We ran MACE-MPA-0 (machine-learned potential) on NiAuPb4 intermetallic (I422, No. 97) and found that its volume of the unit cell (Z = 2) is 294.8 Å³. When YPdAl5 (P4/mmm) is calculated with BLYP, the unit cell volume is 135.2 Å³ and the number of atoms in the cell is 7. We ran DFT (PBEsol) on cadmium indium lead oxide (CdIn2PbO6) (R3, No. 146) and found that its cell volume (hexagonal axes) is 399.0 Å³ and its number of atoms in the cell is 30. When antifluorite diiridium phosphide is calculated with PET-OMat-S (machine-learned potential), the unit-cell volume (Z = 4) is 174.7 Å³. When In2Ga2P3As (R3m, No. 160) is calculated with HSE06 hybrid DFT, the unit-cell volume (hexagonal axes) is 567.6 Å³ and the number of formula units Z is 3. When In2Ga3As3P2 (R3m) is calculated with PET-OMat-S (machine-learned potential), the unit cell volume (hexagonal axes) is 746.7 Å³, the number of formula units Z is 3 and the volume per atom is 24.89 Å³. We ran DFT (PBEsol) on sodium lithium vanadium oxide (NaLiV2O6) (C2/c, No. 15) and found that its unit cell volume is 538.8 Å³, its number of formula units Z is 4 and its volume per atom is 13.47 Å³. We ran HSE06 hybrid DFT on BaPb intermetallic (P-1, No. 2) and found that its volume of the conventional unit cell (Z = 4) is 306.2 Å³. When KLi2AsO4 (I-42m, No. 121) is calculated with SevenNet-l3i5 (machine-learned potential), the cell volume V is 210.1 Å³ and the number of atoms in the cell is 16. We ran SevenNet-l3i5 (machine-learned potential) on Na4SiGeS6 (Cm) and found that its volume of the conventional unit cell is 604.7 Å³, its number of formula units Z is 2 and its volume per atom is 25.20 Å³. When cadmium mercury sulfide (CdHg3S4) (R3m, No. 160) is calculated with DFT (PBEsol), the cell volume V (hexagonal axes) is 608.3 Å³ and the number of formula units Z is 3. When europium aluminum chloride (EuAl2Cl8) (P2/c, No. 13) is calculated with r²SCAN+rVV10, the unit cell volume (22 atoms) is 591.6 Å³. We ran r2SCAN meta-GGA on Cu2Sb-type dimanganese antimonide and found that its unit cell volume (6 atoms) is 113.0 Å³. We ran PET-OMat-S (machine-learned potential) on NiSeS (P213) and found that its cell volume is 193.1 Å³ and its number of formula units Z is 4. When Fe6AlGe (P4/mmm) is calculated with r2SCAN meta-GGA, the cell volume (Z = 1) is 91.20 Å³. When LaCuTe2 (Pnma) is calculated with r²SCAN+rVV10, the unit cell volume is 499.8 Å³ and the number of formula units Z is 4. When Hf2ZrFe9 (R-3m) is calculated with r2SCAN meta-GGA, the unit cell volume (hexagonal axes) is 505.4 Å³ and the number of atoms in the cell is 36. When Ba2Hf2N3F3 (P-4m2, No. 115) is calculated with DFT (PBEsol), the volume of the unit cell (Z = 1) is 152.3 Å³. When rock-salt ScN (Fm-3m) is calculated with DFT (PBE), the unit cell volume (8 atoms) is 91.89 Å³. We ran DFT-LDA on yttrium gallium telluride (YGaTe2) (Amm2, No. 38) and found that its unit-cell volume is 199.4 Å³ and its number of formula units Z is 2. We ran r2SCAN meta-GGA on Sr2TlGa intermetallic (Fm-3m, No. 225) and found that its cell volume is 502.9 Å³, its number of formula units Z is 4 and its volume per atom is 31.43 Å³. We ran optB88-vdW on SnTe2 (tin ditelluride) (P-3m1, No. 164) and found that its unit cell volume is 99.96 Å³, its number of formula units Z is 1 and its volume per atom is 33.32 Å³. When TiO(SeO4) (P4/n, No. 85) is calculated with r²SCAN+U+rVV10, the unit cell volume is 163.2 Å³, the number of formula units Z is 2 and the volume per atom is 11.66 Å³. We ran SevenNet-0 (machine-learned potential) on YCuOTe (Pmm2, No. 25) and found that its unit cell volume is 87.45 Å³, its number of formula units Z is 1 and its volume per atom is 21.86 Å³. We ran r²SCAN+rVV10 on scandium tantalum sulfide (ScTa2S6) (C2/m, No. 12) and found that its unit-cell volume (18 atoms) is 372.1 Å³ and its volume per atom is 20.67 Å³. We ran PET-OMat-S (machine-learned potential) on strontium lanthanum silicide (Sr2LaSi6) (P6/mmm, No. 191) and found that its unit cell volume (Z = 1) is 203.4 Å³. We ran PET-MAD-S 1.6 (machine-learned potential) on thallium gallium aluminum phosphide (TlGaAlP3) (Imm2, No. 44) and found that its unit-cell volume is 270.9 Å³ and its number of atoms in the cell is 12. We ran DFT-LDA on Mg6CdZnS8 (Cmmm) and found that its unit cell volume is 545.1 Å³ and its number of formula units Z is 2. When Cu6In2N (Fm-3m) is calculated with DFT (PBEsol), the unit cell volume is 468.8 Å³ and the number of formula units Z is 4. We ran r2SCAN meta-GGA on SrLa2O2(O2)2 (C2/m, No. 12) and found that its unit cell volume (Z = 2) is 264.8 Å³. We ran BEEF-vdW on GePtS2Te2 (P-3m1, No. 164) and found that its volume of the unit cell (6 atoms) is 138.3 Å³. When nickel rhodium arsenide (NiRhAs6) (Pmmn, No. 59) is calculated with r2SCAN meta-GGA, the cell volume V is 598.4 Å³ and the number of formula units Z is 4.